{"compound": "GaAl2MoTe6", "space_group": "P1, triclinic", "method": "r2SCAN+rVV10", "unit-cell volume [Å³]": 2424, "number of formula units Z": 8}
{"compound": "TiNi", "space_group": "Pnma", "method": "GGA-PBEsol", "cell volume (8 atoms) [Å³]": 104.9}